Calculations on InAuTi2 (Pmmn, #59) with DFT (r2SCAN) yield a magnetic moment per atom of 0.0 Bohr magnetons per atom. Calculations on FeCo8 (I4/mmm) (-0.8% uniaxial strain along [100]) with DFT (PBEsol) yield a magnetic moment per atom of 1.7 Bohr magnetons per atom. With DFT (r2SCAN), we obtain for Nb2Fe3Ir (P63/mmc) a magnetic moment per atom of 0.0 Bohr magnetons per atom. Calculations on GaAg3Eu (I4mm, #107) with LDA (VWN) yield a magnetic moment per atom of 1.4 Bohr magnetons per atom. With PBEsol+SOC, we obtain for Mn2SnS4 (Cmmm) a magnetic moment per atom of 0.0 Bohr magnetons per atom. Calculations on BeGdGe (P6_3/mmc, #194) with DFT (r2SCAN) yield a magnetic moment per atom of 2.6 Bohr magnetons per atom. With r²SCAN+U, we obtain for LaMnCrO6 (P-31c) a magnetic moment per atom of 0.4 Bohr magnetons per atom. With DFT (r2SCAN), we obtain for Ga2Zn2O5 (R3m, #160) a magnetic moment per atom of 0.0 Bohr magnetons per atom. Calculations on CoNi4 (Immm) (on the lattice of RuNi4) with vdW-DF2 yield a magnetic moment per atom of 0.8 Bohr magnetons per atom. With DFT (r2SCAN), we obtain for MoYb2N4 (P2_1/c, #14) a magnetic moment per atom of 0.0 Bohr magnetons per atom. With rVV10, we obtain for WVO5 (P4/n, #85) a magnetic moment per atom of 0.1 Bohr magnetons per atom. With r²SCAN+rVV10, we obtain for Sn4In2NiEr2 (Cmmm, #65) (remark: 4f moments left out) a magnetic moment per atom of 0.0 Bohr magnetons per atom. Calculations on PtFe3 (Cmcm, #63) with DFT (r2SCAN) yield a magnetic moment per atom of 2.3 Bohr magnetons per atom. In experiments on PtFe3 (Cu3Au (L1_2) type, ordered, Pm-3m), the saturation moment per atom is 2.2 μB (extrapolated to 0 K, magnetization). Calculations on Sm6O6TeS2 (P-31m) with PBEsol+SOC yield a magnetic moment per atom of 2.0 Bohr magnetons per atom. Calculations on TcK4O4 (C2/m, #12) with DFT (r2SCAN) yield a magnetic moment per atom of 0.0 Bohr magnetons per atom. With r²SCAN+U+rVV10, we obtain for Cs2Mn3I8 (C2/m) a magnetic moment per atom of 0.0 Bohr magnetons per atom. Calculations on Au3AgPd4V4 (C2, #5) (-0.5% biaxial strain in the (001) plane) with DFT (PBEsol) (remark: doubtful) yield a magnetic moment per atom of 0.0 Bohr magnetons per atom. Calculations on SnCoCa (P4/nmm, #129) with v2-sregTM yield a magnetic moment per atom of 0.3 Bohr magnetons per atom. Calculations on cubic Y2O3 (Ia-3) with hybrid DFT (HSE06) yield a magnetic moment per atom of 0.0 Bohr magnetons per atom. With hybrid DFT (HSE06), we obtain for CrN (I4/mmm, #139) (+2% biaxial strain in the (110) plane) a magnetic moment per atom of 0.0 Bohr magnetons per atom. Calculations on PtV2C (P6_3/mmc, #194) with DFT (r2SCAN) yield a magnetic moment per atom of 0.0 Bohr magnetons per atom. With r²SCAN+U, we obtain for Fe2Li3O5 (P-1, #2) a magnetic moment per atom of 0.0 Bohr magnetons per atom. Calculations on PtCo (Pmma, #51) with HSEsol (remark: not the ground state) yield a magnetic moment per atom of 0.0 Bohr magnetons per atom. Measurements on PtCo (tetragonal, P4/mmm) find a saturation moment per atom of 1.18 μB. Calculations on Ga4Co8NbTa3 (Pm-3m, #221) (spins alternating (110) planes) with DFT (PBEsol) yield a magnetic moment per atom of 0.0 Bohr magnetons per atom.